crystal, symmetry, method, result
C5 Ni2 Os4 Ta9, I4/mmm, r2SCAN meta-GGA, unit cell volume 520.0 Å³; number of atoms in the cell 40
O5 Pb2 W1, P4mm, vdW-DF-cx, cell volume (Z = 1) 139.8 Å³
S3 Se5 Sn2 W2, P3m1, r²SCAN+rVV10, conventional cell volume 268.8 Å³; number of formula units Z 1
Re1 Si6 V2, C222, r2SCAN meta-GGA, unit cell volume (Z = 2) 225.9 Å³; volume per atom 12.55 Å³